DFT results

formula  symmetry  case  method  remark  result  expt.
tetragonal arsenic anhydride  -  point defect Mo$_{\mathrm{As}}$, crystallographic site 4a located at 0.1, 0.1, 0  HSE06  -  E(+/0) - E$_{VBM}$ 2.40 eV; E$_{CBM}$ - E(+/0) 1.29 eV; E(0/−) - E$_{VBM}$ 3.61 eV; E$_{CBM}$ - E(0/−) 0.08 eV  -
cubic AlPu$_{3}$  #221  -  r2SCAN  metallic, and in good metals electrons carry most of the heat  ratio of bulk modulus to shear modulus 1.51; longitudinal speed of sound 2.99 km s⁻¹; transverse wave speed c$_{T}$ 1.77 km s⁻¹; average speed of sound 1.97 km s⁻¹; Debye temperature 200 K; κ$_{ph}$,min 0.43 W m⁻¹ K⁻¹  -
hexagonal burnt lime  #194  -  LDA  -  minimum optical phonon frequency ω$_{min}$ at the Γ point (imaginary modes negative) 194.2 cm^-1; mean high-frequency relative permittivity 3.955; isotropically averaged refractive index n(λ → ∞) 1.989; optical anisotropy Δn (n$_{e}$ − n$_{o}$) 0.057  CaO (lime, cubic, Fm-3m): refractive index 1.837 (at 589 nm); CaO (rock salt, Fm-3m): electronic permittivity 3.4
orthorhombic Y$_{2}$Se$_{2}$S  #63  mobile electrons  r2SCAN with spin–orbit coupling  The undoped crystal's own electrons and holes change the coefficient by 10 μV/K or more up to 10¹⁸ per cm³ at 900 K, and the second set's often at heavier doping and lower temperature too. Those values hang on the gap, and on giving electrons and holes the same relaxation time. r2SCAN usually makes a gap too narrow. HSE06 gives these bands a gap of 1.27 eV  maximum power factor divided by relaxation time at room temperature 3.2 ×10¹⁰ W/(m K² s); maximum power factor divided by relaxation time at 600 K 9.1 ×10¹⁰ W/(m K² s); maximum power factor divided by relaxation time at 900 K 17 ×10¹⁰ W/(m K² s)  -
La2NbCo3Be12  P6/mmm  -  r2SCAN  -  volume 12 Å³ per atom  -
monoclinic C$_{11}$H$_{12}$O$_{7}$S  #11  -  r2SCAN+rVV10  -  E$_{form}$ -0.5 eV/atom  -
orthorhombic InZn$_{3}$Y$_{2}$  #69  -  r2SCAN  -  unscreened Drude ħω_p 3.96 eV; lowest principal unscreened plasma frequency 3.71 eV; lowest bulk plasmon energy 12.98 eV; −Re(ε)/Im(ε) at a wavelength of 633 nm 0.44; solar absorptance at zero transmittance 43 %; visible light transmittance of a 10 nm film 44 %  -
triclinic AuSeO$_{4}$  #2  evaluated at temperature T = 300 K  r2SCAN+rVV10  -  frequency below which phonons contribute 50% of κ$_{L}$ in 100 nm grains 43 cm^-1  -